Computed values

Rb2NaAgTe2 (rubidium sodium silver telluride) (Pccm) was studied in GGA-PBE, where its cell volume V (12 atoms) equals 430.6 Å³. Sr2LaAlO5 (strontium lanthanum aluminum oxide) (Fmmm) was studied in r²SCAN, where its cell volume V equals 1032 Å³, its number of atoms in the cell equals 72 and its volume per atom equals 14.34 Å³. CaNiSn2Ge (calcium nickel tin germanide) (I4mm) was studied in HISS, where its cell volume V (10 atoms) equals 214.1 Å³ and its volume per atom equals 21.41 Å³. Within GGA-PBEsol, Ga6AsN5 (P31m) is found to have a cell volume V (Z = 1) of 154.0 Å³ and a volume per atom of 12.83 Å³. Mg2CdZnTe4 (magnesium cadmium zinc telluride) (P-42m) was studied in r²SCAN+D3(BJ)-ATM, where its cell volume V equals 258.5 Å³ and its number of formula units Z equals 1. Within GGA-PBEsol, CsBC2F8 (P21/m) is found to have a cell volume V (Z = 2) of 366.3 Å³. Within r²SCAN, rhodium orthovanadate (P2/c) is found to have a cell volume V (12 atoms) of 118.4 Å³ and a volume per atom of 9.870 Å³. WTi2S2Se4 (P3m1) was studied in r²SCAN+D3(BJ), where its cell volume V equals 190.5 Å³ and its number of formula units Z equals 1. YGa intermetallic (Cmcm) was studied in HSE12s, where its cell volume V (Z = 4) equals 193.7 Å³ and its volume per atom equals 24.21 Å³. Within r²SCANh, HfLuSbO6 (P2/c) is found to have a cell volume V of 416.9 Å³, a number of atoms in the cell of 36 and a volume per atom of 11.58 Å³. Within HSEsol+SOC, Y2TaNbO8 (P2) is found to have a cell volume V of 142.6 Å³ and a number of atoms in the cell of 12. Mn2Ni3Ge (manganese nickel germanide) (P4/mmm) was studied in r²SCAN, where its cell volume V equals 146.5 Å³ and its number of formula units Z equals 2.